Compound; Symmetry; Case; Method; Result
RhNb2Ta3; P4/mmm, tetragonal; (001) in-plane biaxial strain of -0.75%; GAM; electronic density of states near the Fermi level (within about 0.2 eV) 0.846 states/eV per atom
CuNi3La2; Fmmm, orthorhombic; -; r2SCAN; "elastic shear modulus 21.5 GPa; modulus of elasticity in tension 59.5 GPa; Poisson's ratio (μ) 0.39; mass per unit volume 7.35 g/cm^3; bulk modulus 84.4 GPa; universal anisotropy 0.23"
RuLu6O12; R-3, rhombohedral; -; r2SCAN; "product of resistivity and electron mean free path along the least favourable axis 53.8 ×10⁻¹⁶ Ω m²; transport spin polarisation 100 %"
C12H18O2; P-1, triclinic; -; r2SCAN+rVV10; "density-of-states mass of conduction electrons 8.1 m_0; effective DOS N_c (T = 300 K) 5.8e+20 cm⁻³; gap to the next-higher conduction band 0.00 eV; effective mass (holes) 9.4 m_0; hole DOS effective mass 11 m_0; effective DOS N_v (T = 300 K) 9.1e+20 cm⁻³"
In2BiTe3; Immm, orthorhombic; -; r2SCAN+rVV10; "elastic shear modulus 18.6 GPa; modulus of elasticity in tension 48.8 GPa; Poisson's ratio (μ) 0.31; mass per unit volume 7.23 g/cm^3; bulk modulus 43.4 GPa; universal anisotropy 2.0"
CaMgGe2P4; I-4, tetragonal; -; PET-OMat-S (machine-learned potential); lowest zone-center optical phonon frequency (negative if imaginary) 90.54 cm⁻¹
Cu4La2CaSi4; Immm, orthorhombic; -; r2SCAN; "real part ε_1 of the complex permittivity for 633 nm light -0.79; imaginary dielectric function ε_2(633 nm) 12"
ordered Ba1.5Sr0.5SnO3; P-3m1, trigonal; positive charge carriers (holes); HSE06 + SOC; "Seebeck coefficient S at T = 300 K and doping concentration 1e+18 cm⁻³ 476 μV K⁻¹; Seebeck coefficient S at T = 300 K and doping concentration 1e+19 cm⁻³ 282 μV K⁻¹; Seebeck coefficient S at T = 300 K and doping concentration 1e+20 cm⁻³ 115 μV K⁻¹; Seebeck coefficient S at T = 300 K and doping concentration 1e+21 cm⁻³ 33 μV K⁻¹"